First-principles data

Within WC, YSc2InN (P4/mmm) is found to have a conventional cell volume of 93.60 Å³ and a number of formula units Z of 1. L12 LaPd3 (Pm-3m) was studied in r²SCAN, where its unit-cell volume (4 atoms) equals 74.20 Å³ and its volume per atom equals 18.55 Å³. CuSiP2 (I-42d) was studied in HSE, where its unit cell volume (Z = 4) equals 286.0 Å³. Within r2SCAN+rVV10, GdCu2Si2 (I4/mmm) is found to have a unit-cell volume of 156.1 Å³ and a number of atoms in the cell of 10. inverse spinel MgGa2O4 (Imma) was studied in HSE, where its unit-cell volume (28 atoms) equals 282.5 Å³ and its volume per atom equals 10.09 Å³. ZnCd5S2Te4 (P3m1) was studied in PET-MAD-S 1.6 (machine-learned potential), where its cell volume equals 367.2 Å³, its number of formula units Z equals 1 and its volume per atom equals 30.60 Å³. Within r²SCAN, TiWC2 (P63/mmc) is found to have a volume of the conventional unit cell of 166.2 Å³, a number of formula units Z of 4 and a volume per atom of 10.39 Å³. RbHgInBr6 (P312) was studied in PET-OMat-S+D3(BJ) (machine-learned potential), where its unit-cell volume (Z = 1) equals 325.5 Å³.